Crystal	Space group	Theory	L*	a* value	CIELAB b*	Chroma C*
Ta$_5$Sn$_2$Si	I4/mcm, #140	r²SCAN	78	0.00	4	4
W$_2$RhB$_2$	P4/mbm, #127	r²SCAN	77	-2	0.00	2